Computed values

Within DFT-r2SCAN, Ba₃Sc₂PuO₉ (P3̄m1) is found to have a density-of-states mass of conduction electrons of 18 m_e, a conduction-band effective DOS at 300 K of 1.9e+21 cm⁻³, a separation between the lowest conduction band and the next one of the same spin of 0.00 eV, a ΔE from CBM to opposite-spin CBM of 0.60 eV, an effective mass of holes of 3.1 m_e and a hole density-of-states effective mass of 2.0 m_e.
Within r2SCAN with hybrid band edges, an a-Ga₀.₆Ti₀.₄O₁.₀₃N₀.₄₄ gate dielectric on GaN (remark: a learned potential made the glass; this method failed a lab check: barrier for electrons) is found to have a conduction band offset ΔEc (positive if lower in GaN) of 0.783 eV.